Simulation summary

compound; symmetry; theory; unit cell volume (16 atoms) [Å³]
monoclinic ordered InP0.25As0.75; Pc, no. 7; MACE-MPA-0 (machine-learned potential); 461.5